r²SCAN gives SrPt2Ge2 (strontium platinum germanide) [P4/nmm, No. 129] an energy above the convex hull of 9 meV/atom, a cohesive energy (E_coh) of 5.03 eV per atom, a density of states at the Fermi energy of 0.42 per eV per atom, an unrenormalised electronic heat capacity coefficient of 4.90 mJ/(mol K²), a ρ_calc of 10.51 g/cm^3 and a ΔH_f (incl. SOC) of -0.827 eV per atom.
PBEsol+DMFT gives V2S3 (vanadium sulfide) [R-3c, No. 167] (at 2 GPa) an electronic specific heat coefficient of 6.030 mJ/(mol K²).
r2SCAN+rVV10 predicts that amorphous Ti52Si30La18 oxide (remark: a learned potential made the glass) has a vibrational entropy S_vib at 300 K of 2.12 k_B per atom and a zero-point energy of 80.4 meV/atom.
r2SCAN+rVV10 predicts that Cs3PdAu2Br9 [P-3m1] has an energy above the convex hull of 22 meV/atom, a cohesive energy (E_coh) of 2.89 eV per atom, a density of states at the Fermi energy of 0.22 per eV per atom, an unrenormalised electronic heat capacity coefficient of 7.7 mJ/(mol K²), a ρ_calc of 5.95 g/cm^3 and a ΔH_f (incl. SOC) of -1.031 eV per atom.
r²SCAN predicts that Ba3Ag2Zn4 intermetallic [C2/m, No. 12] has an energy above the convex hull of 27 meV/atom, a cohesive energy (E_coh) of 2.20 eV per atom, a density of states at the Fermi energy of 0.63 per eV per atom, an unrenormalised electronic heat capacity coefficient of 13.23 mJ/(mol K²) and a ρ_calc of 5.71 g/cm^3.
r²SCAN predicts that BaYAgS3 [Cmcm] has a S_vib at 50 K of 29.4 J/(mol K), a S_vib at 100 K of 81.0 J/(mol K), a S_vib at 200 K of 161.4 J/(mol K), a S_vib at 298 K of 216.0 J/(mol K), a S_vib at 600 K of 317.4 J/(mol K) and a S_vib at 1000 K of 393.0 J/(mol K).
a learned potential, harmonic, at constant volume, without any electrons' part, on a structure that the potential relaxed and DFT didn't predicts that Ho2O2(CN2) [P-3m1] has a harmonic heat capacity at 298 K by a learned potential of 126.7 J/(mol K).
r²SCAN predicts that Cr3NiAs4 (chromium nickel arsenide) [P2/m, No. 10] has an energy above the convex hull of 35 meV/atom, a cohesive energy (E_coh) of 3.67 eV per atom, a density of states at the Fermi energy of 0.26 per eV per atom, an unrenormalised electronic heat capacity coefficient of 4.88 mJ/(mol K²) and a ρ_calc of 6.60 g/cm^3.
r²SCAN predicts that ordered Sr0.5Ca0.5Au5 [Pmmm, No. 47] has an energy above the convex hull of 3 meV/atom, a cohesive energy (E_coh) of 3.63 eV per atom, a density of states at the Fermi energy of 0.30 per eV per atom, an unrenormalised electronic heat capacity coefficient of 4.32 mJ/(mol K²), a ρ_calc of 13.83 g/cm^3 and a ΔH_f (incl. SOC) of -0.468 eV per atom.
r²SCAN predicts that TiRhAs (titanium rhodium arsenide) [Pnma, No. 62] has a C_V,m at 50 K of 15.0 J/(mol K), a C_V,m at 100 K of 42.0 J/(mol K), a C_V,m at 200 K of 63.3 J/(mol K), a C_V,m at 298 K of 69.3 J/(mol K), a C_V,m at 600 K of 73.5 J/(mol K) and a C_V,m at 1000 K of 74.4 J/(mol K).
r²SCAN gives TiFe2B2 (titanium iron boride) [I4/mmm, No. 139] an energy above the convex hull of 161 meV/atom, a cohesive energy (E_coh) of 5.79 eV per atom, a density of states at the Fermi energy of 0.32 per eV per atom, an unrenormalised electronic heat capacity coefficient of 3.80 mJ/(mol K²) and a ρ_calc of 6.18 g/cm^3.
PET-MAD, harmonic, at constant volume, on a structure that the potential relaxed and DFT didn't predicts that GeTaWS7 [P2/m, No. 10] has a harmonic heat capacity at 298 K by a learned potential of 218 J/(mol K).